We ran r²SCAN+rVV10 shifted to the HSE06 gap on PaNI (R-3m) and found that its long-wavelength limit of the optical refractive index n∞ is 3.66, its clamped-ion dielectric permittivity ε(∞) is 13.4, its refractive index at 589 nm is 2.38, its zero-frequency electronic birefringence Δn(0) is 0.660, its Δn at 589 nm is 0.164 and its direct optical absorption onset E_onset at 1 μm⁻¹ is 0.75 eV. We ran hybrid DFT (HSE06) on LaIrAs₂ (R-3m) and found that its computed VBM–CBM gap is 0.00 eV. When Na₃Cu₂IrO₆ (C2/m) is calculated with r²SCAN+U, the mean combined spin moment of each Cu atom and the polarization it induces is 1 μB and the mean combined spin moment of each Ir atom and the polarization it induces is 2 μB. When Sc₄Co₂Pt (R-3m) is calculated with DFT (r2SCAN), the resistivity × MFP, worst axis is 18.5 ×10⁻¹⁶ Ω m². When amorphous Sn60Zn27In13 oxide is calculated with DFT (r2SCAN) (remark: a learned potential made the glass), the total dielectric constant (electronic + ionic) is 14.275. When ScHfCuAl₃ (R3m) is calculated with DFT (r2SCAN), the computed VBM–CBM gap is 0.00 eV. We ran r²SCAN+rVV10 on C4H8CuN4O8 (C2/c) and found that its shortest O–H bond length is 0.99 Å, its shortest C–H bond length is 1.08 Å, its shortest O–N bond length is 1.23 Å, its shortest C–N bond length is 1.33 Å and its shortest Cu–N bond length is 2.00 Å. We ran r²SCAN+rVV10 on CsLiMnTe₂ (I-4m2) and found that its electric field gradient Vzz at Cs is -2.23 ×10²¹ V/m², its η of the EFG at Cs is 0.00, its magnitude of CQ(Cs) is 0.185 MHz, its highest nuclear quadrupole resonance frequency of cesium is 0.040 MHz, its electric field gradient Vzz at Li is 0.00 ×10²¹ V/m² and its electric field gradient Vzz at Mn is 1.28 ×10²¹ V/m². We ran r²SCAN+rVV10 on PdAs₂ (100) on an YCuO₂ (11-22) substrate (remark: this method failed a lab check: work of separation) and found that its work of separation (WoS) is 1.06 J/m². When cubic perovskite BTO (+1.5% [001]/[110] shear strain) is calculated with WC, the computed smallest valence-to-conduction band gap at the same k-point is 1.816 eV. Measurements on unstrained BaTiO3 (Pm-3m) find a band gap of 3.41 eV (thermal gap from high-temperature equilibrium conductivity (above 600 C), conductivity minimum vs PO2). We ran r²SCAN+rVV10, against HSE06's band edges on a Hᵢ center in Cu₃Be₂Ga₃Te₈ (P-4) and found that its donor ionization energy ΔED from the conduction band edge is 1.08 eV, its acceptor level above the VBM is 0.51 eV, its deepest defect level measured from the nearest band edge is 0.51 eV and its formation energy of H_i⁺ at the VBM is 1.48 eV. We ran DFT (r2SCAN) on La₂GaAl₂Si (P-6m2) and found that its reflectivity (450 nm) is 47 %, its reflectivity (550 nm) is 48 %, its reflectivity (633 nm) is 50 % and its reflectivity (650 nm) is 50 %.